Computed values

tetragonal HfRh₄Zn₂Al intermetallic (space group P4/mmm); PBEsol+DMFT; Sommerfeld coefficient γ: 4.152 mJ/(mol K²)
tetragonal Ti₄TaFe₅ intermetallic (space group P4/mmm), (110) surface, film thickness 4.2 Å; PBEsol+DMFT; Sommerfeld coefficient γ: 40.32 mJ/(mol K²)
Ca3SnNb2O9 (space group P-3m1); PBEsol+DMFT; Sommerfeld coefficient γ: 16.54 mJ/(mol K²)
monoclinic cobalt aluminum germanide Co₂Al₂Ge (space group C2/m); PBEsol+DMFT; Sommerfeld coefficient γ: 9.115 mJ/(mol K²)
trigonal C₂GaGeMn₂Zr₂ (space group P3m1), (2+2) SL; PBEsol+DMFT; Sommerfeld coefficient γ: 45.392 mJ/(mol K²)
tetragonal WRu₂Al intermetallic (space group P4/mmm); PBEsol+DMFT; Sommerfeld coefficient γ: 5.764 mJ/(mol K²)
orthorhombic MnFe intermetallic (space group Pmma); PBEsol+DMFT; Sommerfeld coefficient γ: 8.310 mJ/(mol K²)
rhombohedral LaRuCo₂ intermetallic (space group R3m), (112̄0) surface, film thickness 4.1 Å; PBEsol+DMFT; Sommerfeld coefficient γ: 80.00 mJ/(mol K²)
orthorhombic AsCo₂MgP (space group Fmm2), atomic ordering with I4mm symmetry; PBEsol+DMFT; Sommerfeld coefficient γ: 8.535 mJ/(mol K²)
rhombohedral titanium niobium carbide Ti₂Nb₂C₃ (space group R3̄m); PBEsol+DMFT; Sommerfeld coefficient γ: 7.917 mJ/(mol K²)
orthorhombic FeBi₂ intermetallic (space group Pnnm); PBEsol+DMFT; Sommerfeld coefficient γ: 52.26 mJ/(mol K²)
monoclinic platinum palladium selenide PtPdSe₄ (space group C2/m); PBEsol+DMFT; Sommerfeld coefficient γ: 5.508 mJ/(mol K²)
HfV3P2 (space group I4mm), -0.75% biaxial strain in the (110) plane; PBEsol+DMFT; Sommerfeld coefficient γ: 15.240 mJ/(mol K²)
CsCl-type RhTi; PBEsol+DMFT; Sommerfeld coefficient γ: 7.960 mJ/(mol K²) [experiment: RhTi (phase not stated): Sommerfeld coefficient = 4.92 mJ/(mol K²) (low-temperature specific heat)]
La2Ir3RhGe4 (space group P-4m2); PBEsol+DMFT; Sommerfeld coefficient γ: 15.78 mJ/(mol K²)
cubic tin ruthenium germanide SnRuGe (space group F4̄3m); PBEsol+DMFT; Sommerfeld coefficient γ: 6.972 mJ/(mol K²)
tetragonal cesium cobalt sulfide CsCo₂S₂ (space group I4/mmm); PBEsol+DMFT; Sommerfeld coefficient γ: 53.65 mJ/(mol K²)
hexagonal titanium platinum cobalt germanide TiPt₂CoGe₂ (space group P6̄m2), pressurized to 3 GPa; PBEsol+DMFT; Sommerfeld coefficient γ: 22.872 mJ/(mol K²)
rhombohedral YNi₂In intermetallic (space group R3̄m); PBEsol+DMFT; Sommerfeld coefficient γ: 7.740 mJ/(mol K²)
MoSi7C8 (space group P3m1); PBEsol+DMFT; Sommerfeld coefficient γ: 3.10 mJ/(mol K²)
tetragonal Ta₅VPt₂ intermetallic (space group P4̄m2); PBEsol+DMFT; Sommerfeld coefficient γ: 34.760 mJ/(mol K²)
TaNiTe2 (space group Pmna), sheet, 1 layer; PBEsol+DMFT; Sommerfeld coefficient γ: 5.468 mJ/(mol K²)
FeCo3S4 (space group I-42m); PBEsol+DMFT; Sommerfeld coefficient γ: 30.312 mJ/(mol K²)
orthorhombic barium cobalt gallium arsenide BaCo₂GaAs (space group Cmme), (2+2) SL; PBEsol+DMFT; Sommerfeld coefficient γ: 10.100 mJ/(mol K²)
LaNi3Si (space group P4mm); PBEsol+DMFT; Sommerfeld coefficient γ: 11.405 mJ/(mol K²)
Ti₅In₄ intermetallic, film, in (110) orientation,, ≈7 Å thick, In → Sn substitution at the outermost In sites; PBEsol+DMFT; Sommerfeld coefficient γ: 33.309 mJ/(mol K²)
Co4Fe (space group R-3m); PBEsol+DMFT; Sommerfeld coefficient γ: 55.85 mJ/(mol K²)
Pd₂Al intermetallic, film, in (001) orientation,, ≈15 Å thick, Pd → Ag substitution at the outermost Pd sites; PBEsol+DMFT; Sommerfeld coefficient γ: 2.115 mJ/(mol K²)
Nb2CS2 (space group R-3m), +0.8% uniaxial strain along [11-20]; PBEsol+DMFT; Sommerfeld coefficient γ: 3.910 mJ/(mol K²)
orthorhombic ordered W₀.₅Mo₀.₅C (space group Amm2); PBEsol+DMFT; Sommerfeld coefficient γ: 0.866 mJ/(mol K²)
orthorhombic zirconium vanadium carbide ZrV₂C₂ (space group Immm); PBEsol+DMFT; Sommerfeld coefficient γ: 4.770 mJ/(mol K²)
cubic VPt₃ intermetallic (space group Pm3̄m), biaxial ε_∥ = +2%, (001) plane; PBEsol+DMFT; Sommerfeld coefficient γ: 41.84 mJ/(mol K²)